Calculated properties

Compound; Symmetry; Theory; Result
Nb2AlC MAX phase; P63/mmc; DFT-PBEsol; "cell volume V 114.3 Å³; number of formula units Z 2"
triclinic OsCr7Pb8O32; P1; DFT-r2SCAN; "cell volume V 713.8 Å³; number of formula units Z 1"
orthorhombic TiZrSi4; Amm2; PET-MAD-S 1.6 (machine-learned potential); "unit-cell volume 185.0 Å³; number of formula units Z 2"
trigonal In2Ni2Ge; P-3m1; DFT-r2SCAN; "unit-cell volume 81.25 Å³; number of atoms in the cell 5"